orthorhombic TaRu5 [Cmmm] by PET-OMat-S (machine-learned potential) → unit cell volume 174.5 Å³, number of formula units Z 2, volume per atom 14.54 Å³
cubic Zr3Si [Pm-3n] by PBEsol → cell volume V 155.2 Å³, number of atoms in the cell 8